Task: estimate the PET-OMat-S (machine-learned potential) result for SiGeN4 [P21/c].
Answer: conventional cell volume 97.61 Å³ and number of formula units Z 2

Task: estimate the r²SCAN result for BiNi2Si2Ti [P6_3/mmc, #194].
Answer: conventional cell volume 190.9 Å³ and number of atoms in the cell 12

Task: estimate the r²SCAN result for Nb5Ta2W5 [C2/m, #12].
Answer: conventional cell volume (24 atoms) 408.0 Å³ and volume per atom 17.00 Å³

Q: What does PET-OMat-S (machine-learned potential) give for Al3ReSc2Ti2 [I-4m2, #119]?
A: The conventional cell volume is 274.9 Å³, the number of formula units Z is 2 and the volume per atom is 17.18 Å³.

Task: estimate the HSE06 result for Al2GaSb3 [I-4m2, #119].
Answer: conventional cell volume 350.7 Å³, number of formula units Z 2 and volume per atom 29.23 Å³

Q: What does PET-OMAD-S (machine-learned potential) give for AuC2SnW4 [P-6m2, #187]?
A: The conventional cell volume is 113.5 Å³ and the number of atoms in the cell is 8.

Task: estimate the r²SCAN result for AcPd3 [Pm-3m, #221].
Answer: conventional cell volume (Z = 1) 78.80 Å³ and volume per atom 19.70 Å³

Q: What does HSE06 give for Bi2CdSe2Te2 [C2, #5]?
A: The conventional cell volume is 448.3 Å³, the number of formula units Z is 2 and the volume per atom is 32.02 Å³.

Task: estimate the MS-B86bl result for TaNbPd [P4/nmm].
Answer: conventional cell volume (6 atoms) 100.6 Å³ and volume per atom 16.76 Å³

Q: What does r²SCAN+rVV10 give for Be2C2W [P6_3/mmc, #194]?
A: The conventional cell volume (Z = 2) is 80.40 Å³.

Q: What does PET-MAD-S 1.6 (machine-learned potential) give for CdHgS2 [R3m, #160]?
A: The conventional cell volume (hexagonal axes) is 618.3 Å³, the number of formula units Z is 6 and the volume per atom is 25.76 Å³.

Task: estimate the WC result for In3P2Sb [I-4m2, #119].
Answer: conventional cell volume 343.8 Å³ and number of formula units Z 2

Q: What does rev-vdW-DF2 give for Pt2S3Se3V [Cm, #8]?
A: The conventional cell volume is 351.9 Å³ and the number of atoms in the cell is 18.

Q: What does r²SCAN give for BaPbNi2O6 [P312]?
A: The conventional cell volume is 148.4 Å³, the number of formula units Z is 1 and the volume per atom is 14.84 Å³.

Q: What does r²SCAN give for S2TeZn3 [Cc, #9]?
A: The conventional cell volume (24 atoms) is 535.2 Å³.

Q: What does r²SCAN give for MnNi4Sn [C2/m, #12]?
A: The conventional cell volume (Z = 2) is 149.5 Å³.

Task: estimate the PBEsol result for strontium hydride fluoride [P4/nmm, #129].
Answer: conventional cell volume (Z = 2) 96.75 Å³

Q: What does r²SCAN give for InAlF4 [Pnma]?
A: The conventional cell volume is 325.9 Å³, the number of formula units Z is 4 and the volume per atom is 13.58 Å³.

Q: What does rSCAN give for BCa2Cu [R3m, #160]?
A: The conventional cell volume (hexagonal axes, 12 atoms) is 278.2 Å³.

Q: What does PBEsol give for Ge2Hf3Ni3Si [P-62m, #189]?
A: The conventional cell volume (Z = 1) is 131.9 Å³.

Q: What does HSE06 give for B4HfNi4Zr [Cmmm, #65]?
A: The conventional cell volume is 202.9 Å³, the number of formula units Z is 2 and the volume per atom is 10.15 Å³.

Q: What does r²SCAN give for FeSnY3 [Pm-3m, #221]?
A: The conventional cell volume is 132.0 Å³ and the number of atoms in the cell is 5.

Q: What does LDA give for CdPb3Se4 [C2/m, #12]?
A: The conventional cell volume (Z = 2) is 422.1 Å³ and the volume per atom is 26.38 Å³.

Task: estimate the PBE result for U3IrHg5 [P-62m].
Answer: conventional cell volume 203.2 Å³ and number of formula units Z 1